First-principles data

## In<sub>7</sub>Te<sub>10</sub> (R32), antimony replacing tellurium (Sb<sub>Te</sub>)
r²SCAN+rVV10, against HSE06's band edges results
defect's deepest level, from the nearer band edge: 0.67 eV
defect's donor level, below the conduction-band bottom: 0.67 eV
dopant acceptor level above the valence-band top: 1.16 eV

## Ru<sub>2</sub>SeS<sub>3</sub> (P2<sub>1</sub>), arsenic replacing selenium (As<sub>Se</sub>)
a hydrogen-like model (on r²SCAN's band mass) results
remark: a hydrogen-like estimate
defect's deepest level, from the nearer band edge: 0.08 eV
dopant acceptor level above the valence-band top: 0.08 eV

## HoSeBr (Pmmn), interstitial Al
r²SCAN+rVV10, against HSE06's band edges results
remark: 4f levels left out
defect's deepest level, from the nearer band edge: 1.43 eV

## Ba<sub>2</sub>CaO<sub>3</sub> (P-3m1), copper in an interstitial position (Cu<sub>i</sub>)
r²SCAN, against HSE06's band edges results
defect's deepest level, from the nearer band edge: 1.65 eV